r²SCAN+rVV10 predicts that MoTe$_2$(001) [P2$_1$/m] grown on InAs(110) [F$\bar{4}$3m] (remark: this method failed a lab check: work of separation) has a work of separation of 0.25 J/m².
r²SCAN+rVV10 with HSE06 band edges predicts that a V$_{\mathrm{Te}}$ center in rocksalt SrTe [Fm$\bar{3}$m, No. 225] (at the allowed chemical potentials that minimize its formation energy) (remark: further charges may be stable) has a formation energy with Fermi level in mid gap of -0.23 eV.
HSE06 + spin-orbit coupling predicts that hole-type charge carriers in InAs$_3$O$_9$ [Cc, No. 9] has a highest power factor over relaxation time (300 K) of 6.4 ×10¹⁰ W/(m K² s), a highest power factor over relaxation time (600 K) of 7.7 ×10¹⁰ W/(m K² s) and a highest power factor over relaxation time (900 K) of 7.6 ×10¹⁰ W/(m K² s).
r²SCAN+rVV10 gives Al$_2$In$_4$S$_9$ [P2$_1$, No. 4] a formation energy of -0.93 eV/atom.
r2SCAN predicts that Al$_3$La$_2$Ge$_4$(010) surface [Cmce, No. 64] (outermost layer Ge, subsurface Al and, on the other side, outermost layer La, subsurface Ge) has a mean surface energy of 1.05 J/m² and a mean tensile surface stress averaged over directions of 1.8 N/m.
r2SCAN predicts that Sc$_2$Zn$_5$Ba$_3$O$_{11}$ [F$\bar{4}$3m, No. 216] has a volume of 13.9 Å³/atom.
r2SCAN gives TiNp$_2$Li$_3$S$_6$ [C2/m, No. 12] a field gradient Vzz (Ti) of 4.92 ×10²¹ V/m², a field gradient's asymmetry (Ti) of 0.26, a quadrupole coupling size (Ti) of 29.4 MHz and a highest NQR line (Ti) of 6.26 MHz.
r²SCAN+rVV10 gives SrCuCrTe3 [Cmcm] an electrons per atom (filled shells, Te 5p) of 4.8 and a band centre from the Fermi level (filled shells, Te 5p) of -2.95 eV.